We ran r²SCAN+rVV10 on In₂MgTe₄ (P4̄2m) and found that its atomic volume is 35 A^3/atom. When KIn2TiBr6 (P-1) is calculated with r²SCAN+U+rVV10, the K-site Vzz is 1.49 ×10²¹ V/m², the asymmetry parameter of the electric field gradient at K is 0.15, the absolute value of the nuclear quadrupole coupling constant of potassium is 2.18 MHz, the frequency of the uppermost K NQR line is 1.09 MHz, the In-site Vzz is -2.80 ×10²¹ V/m² and the asymmetry parameter of the electric field gradient at In is 0.34. When η-Ru₂Zr₄N is calculated with r²SCAN, the D(EF) is 0.36 per eV per atom. We ran r²SCAN on Cu₃AsO₄ (P4̄3m) and found that its Drude plasma frequency is 1.53 eV, its r.m.s. Fermi speed is 1.86 ×10⁵ m/s and its ρ0 × λ is 56.3 ×10⁻¹⁶ Ω m². When Bi₂Ge₃S₃Te₃ (R3m) is calculated with LDA, the computed Eg is 0.0 eV. We ran r²SCAN+rVV10 on P3̄m1 CaI₂(0001) on a Fdd2 Sr₃P₄(010) substrate and found that its ideal work of separation is 0.233 J m⁻², its shortest film–substrate distance is 3.49 Å and its interfacial dipole energy is -0.0937 eV. When Zr₈Sc (P6/mmm) is calculated with r²SCAN (remark: metallic, and in good metals electrons carry most of the heat), the Pugh ratio (K/G) is 1.66, the longitudinal sound velocity is 5.21 km s⁻¹, the transverse elastic wave velocity vt is 3.01 km s⁻¹, the mean sound velocity vm is 3.34 km s⁻¹, the Debye temperature θD is 349 K and the κph,min is 0.77 W m⁻¹ K⁻¹. When GaPtMg (I4mm) is calculated with RPA@r²SCAN, the E_form is -0.6 eV per atom.